{"compound": "orthorhombic Au3Cu3Sb2", "space_group": "Pmm2, No. 25", "method": "DFT-LDA", "unit cell volume [Å³]": 135.4, "number of formula units Z": 1}